Computed values

r2SCAN+rVV10 predicts that monoclinic BaAgSn2Se6 (C2/c, No. 15) has a unit cell volume of 1171 Å³ and a number of atoms in the cell of 40.

PET-OMAD-S (machine-learned potential) gives monoclinic Ga2AlP3 (Cm, No. 8) a unit cell volume of 485.7 Å³ and a number of formula units Z of 4.

PBE gives cubic Li5Nb4O8 (F-43m, No. 216) (remark: doubtful: the cells may differ in a second way, such as a distortion that only some of them made, so their differences needn't come from the stated change) a unit cell volume (68 atoms) of 649.8 Å³.

vdW-DF-C09 gives tetragonal MgSe (P4/nmm, No. 129) (remark: doubtful: it relaxed to a cell whose proportions differ from the given one's by over 8%) a unit cell volume of 90.40 Å³ and a number of formula units Z of 2.

r2SCAN gives rhombohedral TiV5C3 (R3, No. 146) a unit cell volume (hexagonal axes) of 299.8 Å³, a number of formula units Z of 3 and a volume per atom of 11.11 Å³.

r2SCAN gives Zn2AlPN4 (I-4) a unit cell volume of 165.8 Å³ and a number of formula units Z of 2.

SevenNet-l3i5 (machine-learned potential) predicts that tetragonal Co2Ni2GeSi (P4mm, No. 99) has a unit cell volume of 70.42 Å³ and a number of formula units Z of 1.

PET-OMat-S (machine-learned potential) gives Ru2Co5Ni (I4/mmm) a unit cell volume of 186.2 Å³ and a number of atoms in the cell of 16.